Crystal; Symmetry; Case; Functional; Ratio of the maximum p-type power factor along the best axis to the worst-axis power factor at the same carrier concentration (AMSET, 600 K); Dimensionless figure of merit at 600 K, optimized over hole concentration, for an assumed phonon thermal conductivity; Hole deformation potential Ξ_h [eV]; ε_inf specified in the AMSET settings
Cd3Te2Se; Cc, monoclinic; temperature: 600, carriers: holes, doping: 19; r²SCAN; 1.2; 0.42; 1.9; 7.2